Q: What does r2SCAN+SOC give for WNbV10 [C2/m] (Immm site ordering) (remark: doubtful: it includes the strain energy of another functional's geometry)?
A: The energy relative to the ordered C2/m structure is -0.906 meV atom⁻¹.

Task: estimate the PBEsol+DMFT result for Mn2SrN3 [Cmcm].
Answer: largest paramagnetic-state d-shell local moment at long times 0.510 μ_B, largest instantaneous d-shell magnetic moment 1.987 μ_B and quasiparticle mass enhancement 1.559

Q: What does r2SCAN shifted to the HSE06 gap give for CdAlIO6 [P-31c]?
A: The refractive index perpendicular to the c axis at 589 nm is 1.92 and the refractive index along the c axis at 589 nm is 1.87.

Task: estimate the HSE06 result for a complex of Ca replacing Zr and La replacing Zr (Ca_{Zr}–La_{Zr}) in monoclinic zirconia (remark: the host may rearrange around Ca_Zr–La_Zr(-1)).
Answer: total magnetic moment in charge state -1 0 μ_B